Computed values

NiOBr (space group P4/nmm) by r2SCAN+U+rVV10 -> energy above the convex hull 165 meV atom⁻¹, DOS at EF 0.31 per eV per atom, band-structure Sommerfeld coefficient γ_band 2.19 mJ/(mol K²), density ρ 5.72 g/cm^3
Ce3Y5N8 (space group R-3m) by DFT (r2SCAN) -> energy above the convex hull 15 meV atom⁻¹, cohesive energy (E_coh) 6.27 eV per atom, DOS at EF 0.39 per eV per atom, band-structure Sommerfeld coefficient γ_band 14.7 mJ/(mol K²), density ρ 6.63 g/cm^3
PtCuAl (space group C2/m) by DFT (r2SCAN) -> energy above the convex hull 56 meV atom⁻¹, cohesive energy (E_coh) 5.07 eV per atom, DOS at EF 0.34 per eV per atom, band-structure Sommerfeld coefficient γ_band 2.37 mJ/(mol K²), density ρ 11.65 g/cm^3, heat of formation with spin-orbit effects included -0.666 eV per atom
La3Au4Zn4 (space group Immm) by DFT (r2SCAN) -> energy above the convex hull 4 meV atom⁻¹, cohesive energy (E_coh) 3.53 eV per atom, DOS at EF 0.67 per eV per atom, band-structure Sommerfeld coefficient γ_band 17.3 mJ/(mol K²), density ρ 10.21 g/cm^3, heat of formation with spin-orbit effects included -0.708 eV per atom
La3Pt4In4 (space group Immm) by DFT (r2SCAN) -> energy above the convex hull 0.0 meV atom⁻¹, cohesive energy (E_coh) 5.04 eV per atom, DOS at EF 0.48 per eV per atom, band-structure Sommerfeld coefficient γ_band 12.5 mJ/(mol K²), density ρ 10.72 g/cm^3, heat of formation with spin-orbit effects included -1.012 eV per atom
Ca4ScPd5 (space group P4/mmm) by DFT (r2SCAN) -> energy above the convex hull 12 meV atom⁻¹, cohesive energy (E_coh) 4.00 eV per atom, DOS at EF 0.41 per eV per atom, band-structure Sommerfeld coefficient γ_band 9.8 mJ/(mol K²), density ρ 5.90 g/cm^3
Sc10Ge3As3 (space group P-62m) by DFT (r2SCAN) -> energy above the convex hull 3 meV atom⁻¹, cohesive energy (E_coh) 4.86 eV per atom, DOS at EF 0.63 per eV per atom, band-structure Sommerfeld coefficient γ_band 23.8 mJ/(mol K²), density ρ 4.69 g/cm^3
Ti2Fe2Co2InGa (space group P-4m2) by DFT (r2SCAN) -> energy above the convex hull 137 meV atom⁻¹, cohesive energy (E_coh) 4.39 eV per atom, DOS at EF 0.43 per eV per atom, band-structure Sommerfeld coefficient γ_band 8.08 mJ/(mol K²), density ρ 7.88 g/cm^3
CaMg6ZnO8 (space group P4/mmm) by DFT (r2SCAN) -> heat capacity at constant volume (50 K) 18 J/(mol K), heat capacity at constant volume (100 K) 96 J/(mol K), heat capacity at constant volume (200 K) 240 J/(mol K), heat capacity at constant volume (298 K) 310 J/(mol K), heat capacity at constant volume (600 K) 373 J/(mol K), heat capacity at constant volume (1000 K) 389 J/(mol K)
C36 MgNi2 (space group P63/mmc) by DFT (r2SCAN) -> energy above the convex hull 0.0 meV atom⁻¹, cohesive energy (E_coh) 3.84 eV per atom, DOS at EF 0.75 per eV per atom, band-structure Sommerfeld coefficient γ_band 5.28 mJ/(mol K²), density ρ 6.14 g/cm^3
TmPt2Si2 (space group I4/mmm) by DFT (r2SCAN) (remark: 4f levels left out) -> energy above the convex hull 65 meV atom⁻¹, DOS at EF 0.52 per eV per atom, band-structure Sommerfeld coefficient γ_band 6.15 mJ/(mol K²), density ρ 12.17 g/cm^3, heat of formation with spin-orbit effects included -1.043 eV per atom
ScRuIrGa (space group Pmmm) by DFT (r2SCAN) -> energy above the convex hull 15 meV atom⁻¹, cohesive energy (E_coh) 5.79 eV per atom, DOS at EF 0.38 per eV per atom, band-structure Sommerfeld coefficient γ_band 3.56 mJ/(mol K²), density ρ 11.41 g/cm^3, heat of formation with spin-orbit effects included -0.704 eV per atom